Formula; Symmetry; System; Method; Remark; Result; observed
orthorhombic AgScSnS4; Imma, No. 74; absolute temperature 300 K; r²SCAN; -; "lattice thermal conductivity (a) 2.2 W/(m K); lattice thermal conductivity (b) 2.2 W/(m K); lattice thermal conductivity (c) 2.1 W/(m K)"; -
monoclinic BaBe(PO4)F; Cc, No. 9; absolute temperature 300 K; r²SCAN; -; "lattice thermal conductivity (a) 1.8 W/(m K); lattice thermal conductivity (b) 1.7 W/(m K); lattice thermal conductivity (c) 2.6 W/(m K)"; -
AgIn4SbSe8; R3m; at 300 K; r²SCAN+rVV10; "metallic, and in good metals electrons carry most of the heat; the lattice part leaves out scattering by electrons, so may be too high"; "lattice thermal conductivity (a) 1.1 W/(m K); lattice thermal conductivity (b) 1.1 W/(m K); lattice thermal conductivity (c) 1.1 W/(m K)"; -
rhombohedral YNi2SbO6; R3, No. 146; absolute temperature 300 K; r²SCAN+U; -; "lattice thermal conductivity (a) 8.9 W/(m K); lattice thermal conductivity (b) 8.9 W/(m K); lattice thermal conductivity (c) 9.1 W/(m K)"; -
tetragonal Zn2MnO4; P4_322, No. 95; absolute temperature 300 K; r²SCAN+U; -; "lattice thermal conductivity 12 W/(m K); isotopically pure lattice thermal conductivity 12 W/(m K); lattice thermal conductivity in 100 nm grains 4.9 W/(m K); lattice thermal diffusivity 4.0 mm²/s; isochoric heat capacity 3.05 MJ/(m³ K); heat capacity weighted anharmonic linewidth percent of frequency 1.8"; -
tetragonal Ti2Pt2AlSb; I-42d, No. 122; absolute temperature 300 K; r²SCAN; -; "lattice thermal conductivity 15 W/(m K); isotopically pure lattice thermal conductivity 16 W/(m K); lattice thermal conductivity in 100 nm grains 6.4 W/(m K); lattice thermal diffusivity 7.6 mm²/s; isochoric heat capacity 2.03 MJ/(m³ K); heat capacity weighted anharmonic linewidth percent of frequency 0.52"; -
CoMn4O8; C2/m; at 600 K; r²SCAN+U; -; "lattice thermal conductivity (a) 6.4 W/(m K); lattice thermal conductivity (b) 7.7 W/(m K); lattice thermal conductivity (c) 2.9 W/(m K)"; -
triclinic VBr3; P-1, No. 2; absolute temperature 600 K; r²SCAN+U+rVV10; -; "lattice thermal conductivity (a) 1.5 W/(m K); lattice thermal conductivity (b) 1.4 W/(m K); lattice thermal conductivity (c) 0.62 W/(m K)"; -
CuInS2; Pna21; at 300 K; r²SCAN; -; "lattice thermal conductivity (a) 7.6 W/(m K); lattice thermal conductivity (b) 7.7 W/(m K); lattice thermal conductivity (c) 9.1 W/(m K)"; CuInS2 (chalcopyrite, I-42d): thermal conductivity 0.037 W/(cm K)
RbPd2O3; R-3m; at 300 K; r²SCAN; -; "lattice thermal conductivity (a) 8.6 W/(m K); lattice thermal conductivity (b) 8.6 W/(m K); lattice thermal conductivity (c) 2.3 W/(m K)"; -
hexagonal SrIn2As2; P6_3/mmc, No. 194; absolute temperature 600 K; r²SCAN+rVV10; -; "lattice thermal conductivity 2.6 W/(m K); isotopically pure lattice thermal conductivity 2.6 W/(m K); lattice thermal conductivity in 100 nm grains 1.9 W/(m K); lattice thermal diffusivity 1.8 mm²/s; isochoric heat capacity 1.46 MJ/(m³ K); heat capacity weighted anharmonic linewidth percent of frequency 2.1"; -
cubic CeN; Fm-3m, No. 225; absolute temperature 300 K; r²SCAN; -; "lattice thermal conductivity 18 W/(m K); isotopically pure lattice thermal conductivity 18 W/(m K); lattice thermal conductivity in 100 nm grains 11 W/(m K); lattice thermal diffusivity 7.8 mm²/s; isochoric heat capacity 2.30 MJ/(m³ K); heat capacity weighted anharmonic linewidth percent of frequency 1.4"; -
tetragonal MnCr2F8; I-42m, No. 121; absolute temperature 600 K; r²SCAN+U; -; "lattice thermal conductivity 2.6 W/(m K); isotopically pure lattice thermal conductivity 2.6 W/(m K); lattice thermal conductivity in 100 nm grains 2.4 W/(m K); lattice thermal diffusivity 0.73 mm²/s; isochoric heat capacity 3.51 MJ/(m³ K); heat capacity weighted anharmonic linewidth percent of frequency 5.1"; -
NiMn2Ti3(PO4)6; R3; at 300 K; r²SCAN+U; -; "lattice thermal conductivity (a) 2.4 W/(m K); lattice thermal conductivity (b) 2.4 W/(m K); lattice thermal conductivity (c) 2.1 W/(m K)"; -
Sc2Se3; R-3; at 300 K; r²SCAN; -; "lattice thermal conductivity 4.3 W/(m K); isotopically pure lattice thermal conductivity 4.4 W/(m K); lattice thermal conductivity in 100 nm grains 2.8 W/(m K); lattice thermal diffusivity 2.7 mm²/s; isochoric heat capacity 1.59 MJ/(m³ K); heat capacity weighted anharmonic linewidth percent of frequency 1.5"; -
AgCr3O8; C2/m; at 600 K; r²SCAN+U; -; "lattice thermal conductivity 1.5 W/(m K); isotopically pure lattice thermal conductivity 1.5 W/(m K); lattice thermal conductivity in 100 nm grains 1.4 W/(m K); lattice thermal diffusivity 0.54 mm²/s; isochoric heat capacity 2.80 MJ/(m³ K); heat capacity weighted anharmonic linewidth percent of frequency 6.0"; -
monoclinic Sr3Pd2O6; C2/c, No. 15; absolute temperature 300 K; r²SCAN; -; "lattice thermal conductivity (a) 5.5 W/(m K); lattice thermal conductivity (b) 3.8 W/(m K); lattice thermal conductivity (c) 5.8 W/(m K)"; -
cubic ZrFeRhAl; F-43m, No. 216; absolute temperature 300 K; r²SCAN; -; "lattice thermal conductivity 19 W/(m K); isotopically pure lattice thermal conductivity 19 W/(m K); lattice thermal conductivity in 100 nm grains 11 W/(m K); lattice thermal diffusivity 7.3 mm²/s; isochoric heat capacity 2.56 MJ/(m³ K); heat capacity weighted anharmonic linewidth percent of frequency 0.43"; -
HfNBr; Pmmn; at 300 K; r²SCAN+rVV10; -; "lattice thermal conductivity 9.3 W/(m K); isotopically pure lattice thermal conductivity 9.4 W/(m K); lattice thermal conductivity in 100 nm grains 6.3 W/(m K); lattice thermal diffusivity 5.7 mm²/s; isochoric heat capacity 1.63 MJ/(m³ K); heat capacity weighted anharmonic linewidth percent of frequency 1.4"; -
orthorhombic In2Ga3As3S3; Pmm2, No. 25; absolute temperature 600 K; r²SCAN+rVV10; -; "lattice thermal conductivity 1.9 W/(m K); isotopically pure lattice thermal conductivity 1.9 W/(m K); lattice thermal conductivity in 100 nm grains 1.5 W/(m K); lattice thermal diffusivity 1.1 mm²/s; isochoric heat capacity 1.66 MJ/(m³ K); heat capacity weighted anharmonic linewidth percent of frequency 4.5"; -
monoclinic CuBSeS; Cc, No. 9; absolute temperature 600 K; r²SCAN; -; "lattice thermal conductivity 3.7 W/(m K); isotopically pure lattice thermal conductivity 3.8 W/(m K); lattice thermal conductivity in 100 nm grains 2.3 W/(m K); lattice thermal diffusivity 1.5 mm²/s; isochoric heat capacity 2.54 MJ/(m³ K); heat capacity weighted anharmonic linewidth percent of frequency 3.6"; -
triclinic CaCrP2O7; P-1, No. 2; absolute temperature 300 K; r²SCAN+U; -; "lattice thermal conductivity (a) 3.4 W/(m K); lattice thermal conductivity (b) 4.8 W/(m K); lattice thermal conductivity (c) 2.8 W/(m K)"; -
AgTiTeO6; C2/c; at 300 K; r²SCAN; -; "lattice thermal conductivity (a) 8.6 W/(m K); lattice thermal conductivity (b) 7.4 W/(m K); lattice thermal conductivity (c) 3.6 W/(m K)"; -
orthorhombic Cu2ZnSiSe2S2; Fmm2, No. 42; absolute temperature 600 K; r²SCAN; -; "lattice thermal conductivity 2.6 W/(m K); isotopically pure lattice thermal conductivity 2.6 W/(m K); lattice thermal conductivity in 100 nm grains 1.6 W/(m K); lattice thermal diffusivity 1.3 mm²/s; isochoric heat capacity 2.07 MJ/(m³ K); heat capacity weighted anharmonic linewidth percent of frequency 5.5"; -
double perovskite Ba2MnMoO6; Fm-3m, No. 225; absolute temperature 300 K; r²SCAN+U; -; "lattice thermal conductivity 3.6 W/(m K); isotopically pure lattice thermal conductivity 3.7 W/(m K); lattice thermal conductivity in 100 nm grains 2.9 W/(m K); lattice thermal diffusivity 1.5 mm²/s; isochoric heat capacity 2.48 MJ/(m³ K); heat capacity weighted anharmonic linewidth percent of frequency 2.9"; -
Na6PbO5; I4mm; at 300 K; r²SCAN; -; "lattice thermal conductivity (a) 2.8 W/(m K); lattice thermal conductivity (b) 2.8 W/(m K); lattice thermal conductivity (c) 2.7 W/(m K)"; -
orthorhombic In2CrTeO8; Cmmm, No. 65; absolute temperature 300 K; r²SCAN; -; "lattice thermal conductivity 19 W/(m K); isotopically pure lattice thermal conductivity 19 W/(m K); lattice thermal conductivity in 100 nm grains 11 W/(m K); lattice thermal diffusivity 7.1 mm²/s; isochoric heat capacity 2.63 MJ/(m³ K); heat capacity weighted anharmonic linewidth percent of frequency 1.3"; -
tetragonal AgIn2SbTe2; I-4m2, No. 119; absolute temperature 300 K; r²SCAN+rVV10; -; "lattice thermal conductivity 2.2 W/(m K); isotopically pure lattice thermal conductivity 2.2 W/(m K); lattice thermal conductivity in 100 nm grains 1.4 W/(m K); lattice thermal diffusivity 1.9 mm²/s; isochoric heat capacity 1.19 MJ/(m³ K); heat capacity weighted anharmonic linewidth percent of frequency 3.6"; -
tetragonal ordered ZnGe0.5Si0.5As2; I-42m, No. 121; absolute temperature 300 K; r²SCAN; -; "lattice thermal conductivity (a) 25 W/(m K); lattice thermal conductivity (b) 25 W/(m K); lattice thermal conductivity (c) 19 W/(m K)"; -
trigonal ZnPtF6; P-31c, No. 163; absolute temperature 300 K; r²SCAN; -; "lattice thermal conductivity (a) 4.6 W/(m K); lattice thermal conductivity (b) 4.6 W/(m K); lattice thermal conductivity (c) 6.7 W/(m K)"; -
monoclinic BaV(PO4)2; C2/m, No. 12; absolute temperature 600 K; r²SCAN+U; -; "lattice thermal conductivity (a) 1.5 W/(m K); lattice thermal conductivity (b) 2.1 W/(m K); lattice thermal conductivity (c) 1.1 W/(m K)"; -
tetragonal GdSF; P4/nmm, No. 129; absolute temperature 600 K; r²SCAN; -; "lattice thermal conductivity (a) 2.7 W/(m K); lattice thermal conductivity (b) 2.7 W/(m K); lattice thermal conductivity (c) 2.2 W/(m K)"; -